DFT results

## monoclinic La2Cu(SeO3)4 in P2_1/c
r2SCAN+U results
energy above hull: 0.0 meV/atom
density: 4.70 g/cm³

## tetragonal FrK2TaPo4 in I-42m
r2SCAN+rVV10 results
remark: One compound that might be among its lowest competing phases, Ta21Po13 (structure by analogy, space group P6mm, with 136 atoms in its primitive cell), went uncalculated, so the energy above the hull may be too low
energy above hull: 27 meV/atom

## monoclinic C12H10Cl2HgN4O2 in P2/c
r2SCAN+rVV10 results
energy above hull: 258 meV/atom
cohesive energy: 4.85 eV/atom
density: 2.47 g/cm³
formation energy with spin-orbit coupling: -0.198 eV/atom

## CsKPH in P3m1
r2SCAN+rVV10 results
energy above hull: 40 meV/atom
cohesive energy: 2.31 eV/atom
density: 2.85 g/cm³

## Rb2SrI2Cl2 in I4/mmm
r2SCAN+rVV10 results
energy above hull: 45 meV/atom
cohesive energy: 3.49 eV/atom
density: 3.38 g/cm³
formation energy with spin-orbit coupling: -2.181 eV/atom

## orthorhombic Cs2HgBrCl3 in Immm
r2SCAN+rVV10 results
energy above hull: 25 meV/atom
cohesive energy: 2.75 eV/atom
density: 4.36 g/cm³
formation energy with spin-orbit coupling: -1.646 eV/atom

## orthorhombic yttrium disilicate (Y2Si2O7) in Pnma
DFT-r2SCAN results
energy above hull: 5 meV/atom
cohesive energy: 6.91 eV/atom
density: 4.09 g/cm³
measured: Y2Si2O7 (phase not stated): density = 4.06 g/cm³

## monoclinic C4HClN2S2 in P2_1/c
r2SCAN+rVV10 results
energy above hull: 377 meV/atom
cohesive energy: 4.80 eV/atom
density: 1.84 g/cm³